formula  symmetry  case  theory  result
Ta4CoLiK6O12F6  P-3m1  -  r2SCAN+rVV10  ρ 5.89 g/cc; energy relative to competing phases 31 meV atom⁻¹; E_coh per atom 5.76 eV/atom
YbPt(CO3)2  P-1  -  r²SCAN  P(E_F) -100 %
Im-3m W(110)/P21212 As2SO6(001) stack  -  -  r2SCAN+rVV10  shortest nearest-neighbour distance across the interface 1.89 angstrom; interfacial dipole -1.13 eV
BaP  P-6m2  -  r²SCAN  volume per atom 34 Å3/atom
MoTi5N6  P4/mmm  -  r²SCAN  formation enthalpy -1.6 eV/atom
BTe  R-3m  -  r2SCAN+rVV10 and r2SCAN  Frohlich constant for electrons 0.011; electron polaron binding energy E_p 0.65 meV; e⁻ polaron eff. mass 0.28 m_0; dimensionless Fröhlich hole–phonon coupling constant 0.016; E_b (hole polaron) 1.0 meV; effective mass of the hole polaron 0.55 m_0
W2Cr  Cmcm  -  r²SCAN  W-5d N(E_F) per eV per W atom 0.30; Cr-3d N(E_F) per eV per Cr atom 0.55
Bi3Pd2  R-3c  -  r2SCAN+rVV10  density of states at the Fermi level 0.50 per eV per atom
Ti3MoCo2Si3  Amm2  +2% biaxial strain in the (001) plane  r2SCAN+rVV10  average DOS within approximately ±0.2 eV of the Fermi level 0.582 states/eV per atom
IrLiF6  R-3  -  r²SCAN  max. atomic moment 0.90 Bohr magnetons; magnetization 0.00 T
NiNd2Sb4  P-4m2  -  GGA-PBEsol  PBEsol bandgap without the f bands for the valence state in the Hubbard-I approximation 0.0 eV
Sr2CaGeO  P4/mmm  -  r²SCAN  V_zz at the Sr nucleus -6.97 ×10²¹ V/m²; EFG asymmetry parameter η at the Sr site 0.02; magnitude of the Sr quadrupole coupling constant 51.4 MHz; max. NQR freq. (Sr) 8.57 MHz; V_zz at the Ca nucleus -4.80 ×10²¹ V/m²; EFG asymmetry parameter η at the Ca site 0.00